| Formula | Symmetry | Theory | Result |
|---|---|---|---|
| Mg₂ZrCu | Cmcm | DFT-PBEsol | unit-cell volume (16 atoms) 300.1 Å³ |
| ScTaIr2 | Pm | DFT-PBEsol | cell volume 64.40 Å³; number of atoms in the cell 4; volume per atom 16.10 Å³ |